Simulation summary

When CaSi$_{2}$ in contact with Ge(110) is calculated with r2SCAN with HSE06 band edges, the Schottky barrier height for electrons is 0.80 eV and the Schottky barrier height for holes is -0.15 eV.

When amorphous SiO2 on SiGe is calculated with r2SCAN with hybrid band edges (remark: a learned potential made the glass; this method failed its lab check), the CBM of SiO$_{2}$ relative to SiGe is 3.876 eV and the VBM of SiGe relative to SiO$_{2}$ is 5.073 eV.

When NbC in contact with AlN(000-1) is calculated with r2SCAN with HSE06 band edges (remark: this method failed its lab check), the Schottky barrier height for electrons is 3.00 eV and the Schottky barrier height for holes is 2.61 eV.

When TiFe in contact with AlN(000-1) is calculated with r2SCAN with HSE06 band edges (remark: this method failed its lab check), the Schottky barrier height for electrons is 2.39 eV and the Schottky barrier height for holes is 3.22 eV.

We ran r2SCAN with HSE06 band edges on AuCu in contact with AlSb(001) (remark: this method failed its lab check) and found that its Schottky barrier height for electrons is 1.08 eV and its Schottky barrier height for holes is 0.49 eV.

We ran r2SCAN+rVV10 with HSE06 band edges on a film of Nb$_{3}$B$_{2}$(100) on La$_{2}$SiO$_{5}$(100), coincidence cell 2 (remark: this method failed a lab check: a barrier's change between two metals on one substrate) and found that its Schottky barrier height for electrons is 2.01 eV and its Schottky barrier height for holes is 4.23 eV.

When a film of YIr$_{2}$(110) on Cu$_{2}$GeS$_{3}$(010) is calculated with r2SCAN+rVV10 with HSE06 band edges (remark: this method failed a lab check: a barrier's change between two metals on one substrate), the Schottky barrier height for electrons is 0.542 eV and the Schottky barrier height for holes is 0.688 eV.

We ran r2SCAN with HSE06 band edges on Sc3FeC4 on AlGaN2(0001) (remark: this method failed its lab check) and found that its Schottky barrier height for electrons is 0.01 eV and its Schottky barrier height for holes is 4.17 eV.